First-principles data

According to r²SCAN+DMFT at 600 K with a fixed double counting, paramagnetic, with an assumed rate for phonons, Nb3MnFe4Sb4 in P-43m (double counting: fixed, bands: r2scan, kelvin: 600) has a ρ(T = 600 K) calculated within DMFT of 1791 μΩ·cm. According to r²SCAN+DMFT at 600 K with a fixed double counting, paramagnetic, with an assumed rate for phonons, Co in Fm-3m, no. 225 (double counting: fixed, bands: r2scan, kelvin: 600) (remark: with mostly assumed scattering) has a ρ(T = 600 K) calculated within DMFT of 17 μΩ·cm. According to r²SCAN+DMFT at 600 K with a fixed double counting, paramagnetic, with an assumed rate for phonons, Co$_5$Fe$_3$ in Cmmm, no. 65 has a ρ(T = 600 K) calculated within DMFT of 69 μΩ·cm and a Seebeck coefficient S of the paramagnetic phase at T = 600 K from DMFT of 0.0 μV/K. At the r²SCAN+DMFT at 600 K with a fixed double counting, paramagnetic, with an assumed rate for phonons level, CoFe$_3$Si$_4$ in R3, no. 146 (double counting: fixed, bands: r2scan, kelvin: 600) (remark: with mostly assumed scattering) shows a ρ(T = 600 K) calculated within DMFT of 289 μΩ·cm.